## La6CoPdPt2 (space group R3)
r²SCAN results
interband ε2 (3 eV): 9.1
interband ε2 (5 eV): 7.2

## ordered Sb2Se1.5S1.5 (space group Pmc2_1), point defect V_Se, Wyck. 2a, frac. coords. 0 0.05 0.69
r²SCAN+rVV10 with HSE06 band edges results
remark: further charges may be stable
zero phonon line (electron capture at charge +1): 0.75 eV
relaxation energy (electron capture at charge +1): 0.63 eV
mean phonon energy (electron capture at charge +1): 10 meV
lower bound on the Huang Rhys factor (electron capture at charge +1): 65.1
classical barrier to nonradiative capture (electron capture at charge +1): 0.01 eV